First-principles data

When AgAl4Pt3Sr2 (P-4m2, no. 115) is calculated with r2SCAN, the unit-cell volume is 201.8 Å³ and the number of formula units Z is 1.

We ran r2SCAN on LTON (I2_12_12_1, no. 24) and found that its unit cell volume (20 atoms) is 245.8 Å³.

We ran PBEsol+D3 on KLiBi2O6 (R32) and found that its unit cell volume (hexagonal axes) is 415.5 Å³ and its number of atoms in the cell is 30.

When BaO6PW (P312, no. 149) is calculated with MACE-MPA-0 (machine-learned potential), the unit cell volume is 129.2 Å³ and the number of formula units Z is 1.

When GePtTi6 (F4_132, no. 210) is calculated with r2SCAN, the unit cell volume is 1020 Å³ and the number of formula units Z is 8.

When Ru2GeSi (P4/mmm) is calculated with r2SCAN, the unit cell volume (4 atoms) is 52.12 Å³.

When K3ScH2F4 (C2/m) is calculated with PBEsol, the unit cell volume (Z = 2) is 350.7 Å³.

When AlGaIn2O6 (R3, no. 146) is calculated with PBEsol, the volume of the conventional unit cell (hexagonal axes) is 326.1 Å³, the number of formula units Z is 3 and the volume per atom is 10.87 Å³.

We ran r2SCAN on Fe3Zn5 (Cmmm, no. 65) and found that its unit cell volume (Z = 2) is 205.0 Å³ and its volume per atom is 12.81 Å³.

We ran PBEsol on AgAl3Ni (R3m, no. 160) and found that its unit cell volume (hexagonal axes, Z = 3) is 222.7 Å³.

We ran r2SCAN on LaOTe (I4/mmm, no. 139) and found that its cell volume (12 atoms) is 306.6 Å³ and its volume per atom is 25.55 Å³.

We ran PET-OMat-S (machine-learned potential) on Pb2SSe2Sn2Te (Pmm2, no. 25) and found that its conventional cell volume is 236.3 Å³ and its number of formula units Z is 1.

We ran r2SCAN on AgSn2 (C2/m, no. 12) and found that its unit cell volume is 284.4 Å³ and its number of formula units Z is 4.

We ran PET-MAD-S 1.6 (machine-learned potential) on Co3Li2O8Sb (R-3m, no. 166) and found that its volume of the conventional unit cell (hexagonal axes) is 404.1 Å³ and its number of formula units Z is 3.

We ran PBEsol on ordered ScGa0.5Al0.5O3 (R3, no. 146) and found that its unit cell volume (hexagonal axes) is 306.1 Å³ and its number of atoms in the cell is 30.

When HfPd2Pt (P4/mmm, no. 123) is calculated with SCAN, the unit-cell volume is 61.85 Å³ and the number of atoms in the cell is 4.

We ran r2SCAN+rVV10 on AuO3Sr2 (C2/m, no. 12) and found that its volume of the conventional unit cell is 382.3 Å³, its number of atoms in the cell is 24 and its volume per atom is 15.93 Å³.

We ran r2SCAN0 on H-type La2Si2O7 (P-1) and found that its cell volume (44 atoms) is 574.6 Å³.

When AsCu3S4 (Fmm2, no. 42) is calculated with PBEsol, the cell volume V is 570.1 Å³ and the number of atoms in the cell is 32.

We ran PBEsol on Ir5P5Ta4 (I-4, no. 82) and found that its unit cell volume is 493.1 Å³, its number of atoms in the cell is 28 and its volume per atom is 17.61 Å³.

When ordered Zr0.5Ti0.5O2 (P2/c, no. 13) is calculated with PET-OMat-S+D3(BJ) (machine-learned potential), the cell volume V is 155.3 Å³ and the number of atoms in the cell is 12.

We ran r2SCAN+rVV10 on HNNa2O4 (P1, no. 1) and found that its unit cell volume is 99.28 Å³, its number of formula units Z is 1 and its volume per atom is 12.41 Å³.

When BaIn3Sn3Zr (P4mm, no. 99) is calculated with PBE, the unit cell volume is 219.0 Å³ and the number of formula units Z is 1.

We ran r2SCAN on CdNSc2 (Cmcm, no. 63) and found that its unit cell volume (Z = 4) is 264.2 Å³.

When Ag4Se3 (I41/amd) is calculated with PBEsol, the cell volume (Z = 4) is 754.7 Å³ and the volume per atom is 26.95 Å³.

When CaMg2Se3 (Immm, no. 71) is calculated with r2SCAN, the unit cell volume is 269.1 Å³, the number of atoms in the cell is 12 and the volume per atom is 22.43 Å³.

We ran r2SCAN on MnFeNi6 (P4/mmm) and found that its cell volume V is 88.00 Å³ and its number of atoms in the cell is 8.

We ran PET-OMat-S (machine-learned potential) on FePt2Co (P4/mmm) and found that its unit cell volume (Z = 1) is 54.83 Å³.

When cubic F6K3Sc (Fm-3m, no. 225) is calculated with PBEsol, the unit-cell volume (Z = 4) is 711.8 Å³.

We ran PET-OMat-S (machine-learned potential) on Hf2Co2Ag (P4/mbm) and found that its conventional cell volume (10 atoms) is 161.5 Å³.

When Cu4Zn (I4/m, no. 87) is calculated with r2SCAN, the unit-cell volume (10 atoms) is 118.1 Å³.

When Ni3Pd (P63/mmc) is calculated with PBEsol, the unit cell volume (Z = 2) is 92.38 Å³.